Simulation summary

formula & symmetry & functional & result \\
\hline
Rh-Pd-Ag-In compound RhPdAgIn & F-43m & r2SCAN & interband contribution to ε2 at 3 eV 9.9; interband contribution to ε2 at 5 eV 5.3 \\
Zr-Au-In compound Zr2Au2In & P42/mnm & PBEsol & bulk modulus B 140 GPa \\